First-principles data

Crystal, Symmetry, Method, Conventional cell volume [Å³], Number of formula units Z
In3AlAs4, P-43m, r2SCAN+rVV10, 213.0, 1